Calculated properties

With r2SCAN + SOC, we obtain for ScCuSrSe₃ (P2₁/m, no. 11) (remark: The undoped crystal's own electrons and holes change the coefficient by 10 μV/K or more up to 10¹⁸ per cm³ at 600 K and up to 10¹⁹ at 900 K, and the second set's often at heavier doping and lower temperature too. Those values, of which some even have their sign reversed, hang on the gap, and on giving electrons and holes the same relaxation time. r2SCAN usually makes a gap too narrow. HSE06 gives these bands a gap of 1.27 eV) a largest principal value of the undoped σ/τ tensor at 300 K of 4e-05 ×10¹⁸ per Ω m s, a largest principal value of the undoped σ/τ tensor at 600 K of 0.044 ×10¹⁸ per Ω m s, a largest principal value of the undoped σ/τ tensor at 900 K of 0.52 ×10¹⁸ per Ω m s, an undoped σ/τ along the second-best conducting axis at 300 K of 1.6e-05 ×10¹⁸ per Ω m s, an undoped σ/τ along the second-best conducting axis at 600 K of 0.017 ×10¹⁸ per Ω m s and an undoped σ/τ along the second-best conducting axis at 900 K of 0.19 ×10¹⁸ per Ω m s. Calculations on BiAlPd₂Zr₂ (I-42d, no. 122) with r2SCAN + SOC (remark: The undoped crystal's own electrons and holes change the coefficient by 10 μV/K or more up to 10¹⁹ per cm³ at 600 K and up to 10²⁰ at 900 K, and the second set's often at heavier doping and lower temperature too. Those values, of which some even have their sign reversed, hang on the gap, and on giving electrons and holes the same relaxation time. HSE06 gives these bands a gap of 0.68 eV) yield a σa/τ (undoped, 300 K) of 5e-05 ×10¹⁸ per Ω m s, a σa/τ (undoped, 600 K) of 0.044 ×10¹⁸ per Ω m s, a σa/τ (undoped, 900 K) of 0.55 ×10¹⁸ per Ω m s, an intrinsic electrical conductivity in the c direction divided by the relaxation time at 300 K of 3e-05 ×10¹⁸ per Ω m s, an intrinsic electrical conductivity in the c direction divided by the relaxation time at 600 K of 0.031 ×10¹⁸ per Ω m s and an intrinsic electrical conductivity in the c direction divided by the relaxation time at 900 K of 0.39 ×10¹⁸ per Ω m s. Calculations on half-Heusler HfRhSb (F-43m) with HSE06 + SOC yield an intrinsic electrical conductivity divided by the relaxation time at 900 K of 0.0025 ×10¹⁸ per Ω m s. With r2SCAN + SOC, we obtain for CuSrTeF (P4/nmm, no. 129) an intrinsic electrical conductivity divided by the relaxation time at 900 K of 0.00017 ×10¹⁸ per Ω m s. With r2SCAN + SOC, we obtain for InHg₂AgS₄ (I-42m, no. 121) (remark: The undoped crystal's own electrons and holes change the coefficient by 10 μV/K or more up to 10¹⁹ per cm³ at 600 K and up to 10²⁰ at 900 K, and the second set's often at heavier doping and lower temperature too. Those values, of which some even have their sign reversed, hang on the gap, and on giving electrons and holes the same relaxation time. r2SCAN usually makes a gap too narrow. HSE06 gives these bands a gap of 0.90 eV) a σa/τ (undoped, 300 K) of 0.010 ×10¹⁸ per Ω m s, a σa/τ (undoped, 600 K) of 0.30 ×10¹⁸ per Ω m s, a σa/τ (undoped, 900 K) of 1.1 ×10¹⁸ per Ω m s, an intrinsic electrical conductivity in the c direction divided by the relaxation time at 300 K of 0.012 ×10¹⁸ per Ω m s, an intrinsic electrical conductivity in the c direction divided by the relaxation time at 600 K of 0.35 ×10¹⁸ per Ω m s and an intrinsic electrical conductivity in the c direction divided by the relaxation time at 900 K of 1.2 ×10¹⁸ per Ω m s. Calculations on Ge2Sb2S5 (P-3m1) with HSE06 + SOC yield an intrinsic electrical conductivity divided by the relaxation time at 300 K of 1.7 ×10¹⁸ per Ω m s, an intrinsic electrical conductivity divided by the relaxation time at 600 K of 6.0 ×10¹⁸ per Ω m s and an intrinsic electrical conductivity divided by the relaxation time at 900 K of 10 ×10¹⁸ per Ω m s. Calculations on Bi₄O₇ (P-1, no. 2) with r2SCAN + SOC (remark: The undoped crystal's own electrons and holes change the coefficient by 10 μV/K or more up to 10¹⁸ per cm³ at 900 K, and the second set's often at heavier doping and lower temperature too. Those values hang on the gap, and on giving electrons and holes the same relaxation time. r2SCAN usually makes a gap too narrow. HSE06 gives these bands a gap of 2.14 eV) yield a largest principal value of the undoped σ/τ tensor at 900 K of 0.0015 ×10¹⁸ per Ω m s, an undoped σ/τ along the second-best conducting axis at 900 K of 0.00088 ×10¹⁸ per Ω m s and an electrical conductivity divided by relaxation time (undoped, third-best conducting axis, 900 K) of 0.00073 ×10¹⁸ per Ω m s. Calculations on AuNa₂As (Cmcm, no. 63) with r2SCAN + SOC (remark: The undoped crystal's own electrons and holes change the coefficient by 10 μV/K or more up to 10¹⁹ per cm³ at 600 K and up to 10¹⁹ at 900 K, and the second set's often at heavier doping and lower temperature too. Those values, of which some even have their sign reversed, hang on the gap, and on giving electrons and holes the same relaxation time. r2SCAN usually makes a gap too narrow. HSE06 gives these bands a gap of 0.69 eV) yield an intrinsic electrical conductivity divided by the relaxation time at 300 K of 0.00073 ×10¹⁸ per Ω m s, an intrinsic electrical conductivity divided by the relaxation time at 600 K of 0.16 ×10¹⁸ per Ω m s and an intrinsic electrical conductivity divided by the relaxation time at 900 K of 1.1 ×10¹⁸ per Ω m s.